DFT results

When holes in BaSrMgP2 (Cmc21) is calculated with HSE06 + spin-orbit coupling, the Seebeck coefficient (1e+18 cm⁻³ doping, 300 K) is 473 uV/K, the Seebeck coefficient (1e+19 cm⁻³ doping, 300 K) is 288 uV/K, the Seebeck coefficient (1e+20 cm⁻³ doping, 300 K) is 151 uV/K and the Seebeck coefficient (1e+21 cm⁻³ doping, 300 K) is 52 uV/K.

We ran r²SCAN on nickel palladium silicide (Ni2PdSi2) (C2/m, no. 12) and found that its formation energy from the elements is -0.48 eV atom⁻¹.